Calculated properties

crystal, space group, case, theory, mean NN distance [Å], film thickness measured between the outermost atomic centers [Å], shortest nearest-neighbor distance [Å]
Ti5Ge, "Cmmm, orthorhombic", "(100) slab, t_film = 7.8 Å", r2SCAN, 2.694, 5.855, 2.666